Simulation summary

Crystal  Space group  System  Method  Result
YAl3O6  C2/c  electrons  HSE06 with spin–orbit coupling  (S²σ/τ)_max at room temperature 2.8 ×10¹⁰ W/(m K² s); (S²σ/τ)_max at T = 600 K 7.5 ×10¹⁰ W/(m K² s); (S²σ/τ)_max at T = 900 K 13 ×10¹⁰ W/(m K² s)
Zr<sub>6</sub>IrSe<sub>2</sub>  P-62m, hexagonal  -  r2SCAN  resistivity–mean free path product along the worst axis 51.5 ×10⁻¹⁶ Ω m²
glaucochroite (CaMnSiO<sub>4</sub>)  -  temperature: 300 K  r2SCAN+U  lattice contribution to the thermal conductivity parallel to a 3.6 W/(m K); κ<sub>L</sub>,b 5.3 W/(m K); c-axis lattice thermal conductivity 5.3 W/(m K)
Ag2InF6  P321  -  r2SCAN  K<sub>0</sub> 55 GPa
Nb<sub>6</sub>WRh  Pm-3, cubic  -  r2SCAN  density of electronic states at ε<sub>F</sub> 0.83 per eV per atom
WCuAl(0001) surface  P3<sub>1</sub>12, trigonal  film thickness 10.6 Å  r2SCAN  average nearest-neighbor distance 2.569 angstrom; height difference between the highest and lowest nuclei in the film 8.919 angstrom; shortest interatomic distance 2.473 angstrom
Ti5Pt  Cmmm  +3% uniaxial strain along [010]  r2SCAN  density of electronic states g(E) within roughly 0.2 eV on either side of the Fermi level 1.103 states/eV per atom; ΔE vs. the undeformed cell 6.252 meV atom⁻¹; stress along the uniaxial loading direction (positive for tension) 4.820 GPa
Zr<sub>3</sub>Fe<sub>20</sub>B<sub>6</sub>  Fm-3m, cubic  -  r2SCAN  mean net atomic charge of Zr from Bader analysis 1.48 e; mean net atomic charge of Fe from Bader analysis 0.07 e; mean net atomic charge of B from Bader analysis -0.97 e